compound, symmetry, system, method, result
tetragonal CsBaPuO4, No. 107, -, r2SCAN meta-GGA, ab-plane hole mass 3.0 m0
AgScO2, P63/mmc, (10-10) surface, r2SCAN meta-GGA, surface ionization potential 5.5 eV
stannite-type Cu2HgSiTe4, -, "Cu 2p, reference: copper, in space group 225", r2SCAN meta-GGA, BE relative to the VBM 932.73 eV; core-level shift (CLS) 0.03 eV; core-level binding energy shift due to initial-state effects -0.81 eV; final-state contribution to the core-level shift 0.84 eV
SrCa2Te3, Immm, -, r²SCAN+SOC, "thermopower S (undoped, a direction, 900 K) -258 μV K⁻¹; undoped b-axis Seebeck coefficient at 900 K -240 μV K⁻¹; Seebeck coefficient S_c of the undoped material at 900 K -223 μV K⁻¹"
NdZnSn, P63/mmc, -, r2SCAN meta-GGA, perceptual lightness L* 75; a* (CIELAB colour) 4; b* -1; C* 4
tetragonal Ti4CoCu, No. 123, -, r2SCAN meta-GGA, elastic constant C11 243 GPa; elastic constant C12 68.5 GPa; elastic constant C13 108 GPa; elastic constant C33 183 GPa; elastic constant C44 87.0 GPa; elastic constant C66 58.6 GPa
trigonal Co2ZnGe2, No. 164, -, HSEsol, lowest zone-centre optic mode frequency (negative when imaginary) 146.2 cm-1
(100)-oriented orthorhombic CdSb2 surface, No. 33, "outermost layer CdSb, subsurface 2 Sb", r²SCAN+rVV10, surface energy per unit area 0.4 J m⁻²
Ca2ZnSO6, R-3, -, HSE06 hybrid DFT, CBM effective mass 0.48 m0
orthorhombic HfNb2Si, No. 63, -, r2SCAN meta-GGA, unscreened free-carrier plasma energy ħω_p 3.14 eV; lowest of the three principal unscreened plasma energies 2.69 eV; lowest volume plasmon energy E_p 18.90 eV; fraction of incident sunlight absorbed by an opaque specimen 44 %; visible light transmission (VLT) through a 10 nm film 21 %; bandwidth of hyperbolic dispersion 0.00 eV
Sb2O2(SO4), P21212, -, r²SCAN+rVV10, formation energy from the elements -1.5 eV/atom
triclinic CsAgCo2Cl8, No. 1, -, r²SCAN+U+rVV10, effective hole mass along a direction 15 degrees from the crystallographic b axis 7.1 m0; hole effective mass m_h* at 8° to the [11−1] axis 9.3 m0; hole effective mass m_h* at 30° to the [111] axis 19 m0
rhombohedral Tl2MnGeBr6, No. 148, -, r²SCAN+SOC, magnetic anisotropy energy density 0.010 MJ/m³; E_MCA 0.019 meV per magnetic atom
orthorhombic Ba5Si2N6, No. 19, silicon self-interstitial, r²SCAN with HSE06 band edges, ZPL energy for electron capture by the +4 charge state 1.63 eV; relaxation energy for electron capture in charge state +4 1.06 eV
YPtP, P-6m2, -, MS0, mean atomic volume 19 Å³/atom
orthorhombic Y3ScPd2, No. 71, -, r2SCAN meta-GGA, imaginary part of the interband dielectric function at 0.5 eV 49; imaginary part of the interband dielectric function at 0.75 eV 34; imaginary part of the interband dielectric function at 1 eV 24; imaginary part of the interband dielectric function at 1.25 eV 27; imaginary part of the interband dielectric function at 1.5 eV 24; imaginary part of the interband dielectric function at 2 eV 13